r2SCAN+U predicts that K2AgCoF6 (space group P-1) has a total spin moment per formula unit of 0.00 μB.

DFT (r2SCAN) gives MgRh4Ir4 (space group No. 139) a total spin moment per formula unit of 0.00 μB.

HSE06+D3 predicts that CdZn4S5 (space group No. 82) has a total spin moment per formula unit of 0.00 μB.

DFT (r2SCAN) gives CoGe3 (space group No. 64) (remark: the magnetic order is undecided) a total spin moment per formula unit of 0.00 μB.

DFT (r2SCAN) gives Rb2Mn3O4 (space group C2/c) a total spin moment per formula unit of 0.00 μB.

PBEsol+SOC gives Co2AgNi (space group P4/mmm) (remark: another spin order may be lower) a total spin moment per formula unit of 3.98 μB.

DFT (r2SCAN) gives BaCe2O4 (space group No. 227) a total spin moment per formula unit of 2.00 μB.

MS0 predicts that Mn7Pd9 (space group No. 139) has a total spin moment per formula unit of 4.29 μB.

DFT (r2SCAN) gives Ca3CoO6 (space group No. 225) (remark: another spin order may be lower) a total spin moment per formula unit of 3.0 μB.

DFT (r2SCAN) gives Tm3InN (space group No. 221) (remark: 4f moments left out) a total spin moment per formula unit of 0.00 μB.

DFT (r2SCAN) gives Fe7Co4Pt3 (space group No. 123) (remark: another spin order may be lower) a total spin moment per formula unit of 30.00 μB.

hybrid DFT (HSE06) gives GdCuOSe (space group No. 129) (remark: other calculations of this phase find no net moment) a total spin moment per formula unit of 7.0 μB.

DFT (r2SCAN) gives BaEr2Si3O10 (space group No. 11) (remark: 4f moments left out) a total spin moment per formula unit of 0.00 μB.

DFT (r2SCAN) gives Cu6P2S (space group No. 164) a total spin moment per formula unit of 0.00 μB.

r2SCAN+U gives Ca2VO4 (space group No. 122) a total spin moment per formula unit of 0.00 μB.

r2SCANh predicts that Li5O(O2)F (space group No. 156) has a total spin moment per formula unit of 0.00 μB.

DFT-PBEsol gives Mo3O7F2 (space group Amm2) a total spin moment per formula unit of 0.00 μB.

DFT (r2SCAN) predicts that Ti4GaB7 (space group No. 63) has a total spin moment per formula unit of 0.00 μB.

hybrid DFT (HSE06) predicts that SrYCuS3 (space group No. 63) has a total spin moment per formula unit of 0.00 μB.

DFT-PBE predicts that CsV2PtAu (space group P21/c) has a total spin moment per formula unit of 0.00 μB.

DFT (r2SCAN) predicts that rhombohedral La2CoMnO6 has a total spin moment per formula unit of 6.0 μB.

DFT (r2SCAN) gives YMn6AlSi5 (space group No. 99) (remark: the magnetic order is undecided) a total spin moment per formula unit of 4.49 μB.

r2SCAN+rVV10 predicts that K2TcI6 (space group P21/c) has a total spin moment per formula unit of 0.00 μB.

DFT (r2SCAN) gives AgCoTiS4 (space group Imma) a total spin moment per formula unit of 0.00 μB.